formula, symmetry, functional, result
LaPdAuSn, P-3m1, r²SCAN, plasma frequency 4.35 eV; rms Fermi velocity 5.00 ×10⁵ m/s; resistivity times mean free path 14.5 ×10⁻¹⁶ Ω m²; lowest plasma frequency 3.10 eV; highest plasma frequency 4.86 eV; resistivity times mean free path along best axis 12.3 ×10⁻¹⁶ Ω m²
BiGaTe3, P2_1/m, r2SCAN+rVV10, distance to the next valence band 0.32 eV
Ba2PN3, P-1, r²SCAN, highest phonon frequency 996 cm-1; highest longitudinal phonon frequency at gamma 996 cm-1; mean phonon frequency 363 cm-1; Debye temperature of the mean phonon frequency 697 K; widest phonon gap 73 cm-1; zero point energy 67.6 meV/atom
Au2Zn3, Cmcm, r²SCAN, bulk modulus 125 GPa